Simulation summary

Cs$_2$PbCo$_3$F$_{12}$ (space group P$\bar{1}$)
functional: r2SCAN+U
avg. Bader charge (Cs): 0.94 e
avg. Bader charge (Pb): 1.64 e
avg. Bader charge (Co): 1.85 e
avg. Bader charge (F): -0.76 e

MgZnS2 (space group P-4m2), (112) surface
functional: r2SCAN
surface energy σ: 0.60 J/m²

Mn$_2$Rh$_3$AgIn$_2$ (space group Pmmn), (0 0 1) slab
functional: r2SCAN
surface energy σ: 0.89 J/m²

LiSiBO4 (space group I-4)
functional: r2SCAN
elastic tensor component C$_{16}$: -3.6 GPa

BaSrZrS$_4$ (space group I4mm)
functional: r2SCAN+rVV10
CBM effective mass: 0.29 m_e

CdCu$_2$ZnO$_4$ (space group P$\bar{4}$2m)
functional: r2SCAN
formation energy per atom: -0.97 eV/atom

Li$_2$PbThS$_4$ (space group P2/m)
functional: r2SCAN shifted to the HSE06 gap
n(589 nm) for E ⊥ bc: 2.60
refractive index n$_b$ at 589 nm: 2.76
refractive index n in the crystallographic c direction at λ = 589 nm: 2.82

Zr$_4$Ru$_3$Zn (space group Pmmm)
functional: r2SCAN
ε′(633 nm): -0.26
dielectric loss factor ε″ at 633 nm wavelength: 26

Rb$_2$CdP$_2$O$_6$ (space group R$\bar{3}$m)
functional: r2SCAN
ΔE(VB1–VB2): 0.90 eV

LiScP$_2$S$_6$ (space group P$\bar{3}$1c)
functional: HSE06
calculated E$_g$ (1L): 3.29 eV

double perovskite tricalcium tungstate, lithium on the calcium site, 2a site at x = 0, y = 0, z = 0, growth conditions giving the lowest defect formation energy
functional: r2SCAN with HSE06 band edges
remark: further charges may be stable
formation energy in the +3 charge state with the Fermi level at the valence band maximum: -1.69 eV
formation energy in the +2 charge state with the Fermi level at the valence band maximum: -0.59 eV
formation energy in the +1 charge state with the Fermi level at the valence band maximum: 0.48 eV
formation energy in the 0 charge state with the Fermi level at the valence band maximum: 1.46 eV
formation energy in the -1 charge state with the Fermi level at the valence band maximum: 2.63 eV

CoNi$_2$Cu$_2$ (space group R$\bar{3}$m)
functional: PBEsol
remark: the magnetic order is undecided
largest atomic magnetic moment: 1.71 μB
net magnetization: 0.00 T
magnitude of the spin polarization at the Fermi level: 0.00 %
energy advantage of parallel spin alignment over the best alternative arrangement: -2 meV per magnetic atom

lithium tungstate (Li$_2$WO$_4$) (space group R$\bar{3}$)
functional: r2SCAN
B/G ratio: 2.48
longitudinal acoustic velocity: 3.95 km s⁻¹
shear sound velocity: 2.02 km s⁻¹
v$_m$: 2.26 km s⁻¹
Debye temperature: 283 K
lower limit of lattice thermal conductivity: 0.78 W/m·K
expt.: Debye temperature 205 K (powder, X-ray diffraction)

Tl3PS4 (space group Pnma)
functional: LDA
calculated VBM–CBM gap: 1.54 eV
expt.: band gap 2.0 eV (from S K emission and absorption edges, error 0.2 eV, X-ray emission and absorption)

InB$_2$ (space group P6/mmm)
functional: MGGAC
density of states within about 0.2 eV of the Fermi energy: 0.252 states/eV per atom
average band velocity magnitude at E$_F$: 13.36 10⁵ m/s

Ba$_3$IrO$_6$ (space group P4/mnc)
functional: r2SCAN
spacing between the uppermost valence band and the next one of like spin: 0.00 eV